Simulation summary

InCdScO$_4$ (R3m) by PBEsol -> cell volume V (hexagonal axes) 288.6 Å³, number of formula units Z 3, volume per atom 13.74 Å³
TiSCl (Pmmn) by rev-vdW-DF2 -> cell volume 116.6 Å³, number of atoms in the cell 6
In$_4$SeS (Amm2) by r2SCAN -> unit cell volume (12 atoms) 309.9 Å³
Mn$_2$TaHf (Cmmm) by PET-OMat-S (machine-learned potential) -> cell volume V (16 atoms) 239.9 Å³, volume per atom 15.00 Å³
AgPd$_2$Sc$_4$ (R-3m) by PET-OMat-S (machine-learned potential) -> unit cell volume (hexagonal axes, Z = 3) 433.9 Å³
Mg$_4$Ca$_2$Te$_3$S$_3$ (C2/m) by PET-OMAD-S (machine-learned potential) -> conventional cell volume 563.0 Å³, number of formula units Z 2
SiGe5Sb8 (Pm) by LDA -> cell volume V 414.3 Å³, number of formula units Z 1
AgPd$_2$Ca$_2$ (Immm) by PBEsol -> cell volume 212.2 Å³, number of formula units Z 2, volume per atom 21.22 Å³
BeSe (P63/mmc) by HSE06 -> cell volume 58.40 Å³, number of atoms in the cell 4
Bi$_2$AuRb$_2$Cs$_3$ (R-3m) by PET-OMAD-S (machine-learned potential) -> unit cell volume (hexagonal axes, Z = 3) 1036 Å³
VAg$_2$LiO$_4$ (Cmce) by r2SCAN -> unit cell volume 831.4 Å³, number of atoms in the cell 64
NiMoWTi (F-43m) by PBE -> cell volume V 236.4 Å³, number of formula units Z 4, volume per atom 14.77 Å³
B$_4$NP$_2$As (Pm) by r2SCAN -> conventional cell volume (Z = 1) 84.86 Å³
LaZnGe (P-6m2) by OFR2 -> unit-cell volume 67.48 Å³, number of formula units Z 1, volume per atom 22.49 Å³
Fe3Se4 (C2/m) by PET-OMat-S (machine-learned potential) -> cell volume V (14 atoms) 230.8 Å³
Pt$_3$Mo (Pm-3m) by PBEsol -> unit-cell volume 60.27 Å³, number of formula units Z 1, volume per atom 15.07 Å³
Cu$_9$BaGe$_4$ (I4/mcm) by r2SCAN -> unit cell volume (Z = 4) 819.8 Å³, volume per atom 14.64 Å³
AlGaNAs (P3m1) by PBE -> conventional cell volume (Z = 1) 68.46 Å³
Rh$_2$CoCr (I4/mmm) by r2SCAN -> unit-cell volume (8 atoms) 105.3 Å³
NbWSi4 (C2/m) by PET-OMAD-S (machine-learned potential) -> conventional cell volume 166.7 Å³, number of atoms in the cell 12
Lu$_4$Pb$_2$RbTe$_3$ (R-3m) by r2SCAN -> cell volume V (hexagonal axes, Z = 3) 950.7 Å³
NiFeO$_2$ (Imma) by PBE -> unit cell volume 312.8 Å³, number of formula units Z 8, volume per atom 9.774 Å³
Mn$_2$NbTe$_6$ (C2/m) by r2SCAN+rVV10 (remark: doubtful: it relaxed to a cell whose proportions differ from the given one's by over 8%) -> unit-cell volume (18 atoms) 487.6 Å³, volume per atom 27.09 Å³
MoSeBr (F-43m) by HSE06+D3 -> cell volume V 991.7 Å³, number of atoms in the cell 48
PdNi$_3$B$_2$ (Pm) by MACE-MPA-0 (machine-learned potential) -> volume of the unit cell (Z = 1) 61.66 Å³
AgUO$_6$P (P4/nmm) by r2SCAN -> unit-cell volume (18 atoms) 376.0 Å³
Sc$_3$LaAs$_4$S$_4$ (Pm) by MACE-MPA-0 (machine-learned potential) -> cell volume V 263.8 Å³, number of atoms in the cell 12
Rb2BrI (P4/mmm) by PBEsol -> volume of the unit cell 150.4 Å³, number of formula units Z 1
WC-type niobium mononitride by PBE+D3(BJ)-ATM -> cell volume V 21.48 Å³, number of formula units Z 1
MoOBr2 (Immm) by r2SCAN+rVV10 -> cell volume V 176.8 Å³, number of formula units Z 2
cubic uranium mononitride by r2SCAN+D4 -> cell volume V 117.3 Å³, number of formula units Z 4, volume per atom 14.66 Å³
ψ-In$_2$Au$_3$ by PBEsol -> volume of the conventional unit cell (Z = 1) 103.4 Å³